Simulation summary

ScGa3Al2N6 in Cm
functional: PET-OMAD-S (machine-learned potential)
unit-cell volume: 276.2 Å³
number of formula units Z: 2